r²SCAN predicts that HgRb2CsF5 in I4/mcm, #140 has a Hg–F nearest-neighbor distance of 2.16 Å, a Rb–F nearest-neighbor distance of 2.71 Å and a Cs–F nearest-neighbor distance of 3.24 Å. r²SCAN predicts that Nb2CoP in P21/m has a site-resolved magnetic moment (Co) of 0.57 μB. r²SCAN gives Rb2RhAgH6 in P-3m1 a per-atom electron population of the occupied Rb(4p) states of 6.0, a normalized first moment of the occupied Rb 4p projected density of states about the VBM of -10.54 eV, a per-atom electron population of the occupied Rh(4d) states of 8.4, a normalized first moment of the occupied Rh 4d projected density of states about the VBM of -1.66 eV, a per-atom electron population of the occupied Ag(4d) states of 9.9 and a normalized first moment of the occupied Ag 4d projected density of states about the VBM of -2.73 eV. r2SCAN and HSE06 gives RuBiBa2O6 in Fm-3m, #225 (remark: has imaginary modes) a high-frequency dielectric constant ε∞ of 6.92, an index of refraction of 2.63, a n_max − n_min of 0.000, a normal-incidence reflectance below the band gap of 0.202, an optical polarizability of 24.2 Å³ per formula unit and a maximum polar-mode LO frequency ωLO of 672 1/cm.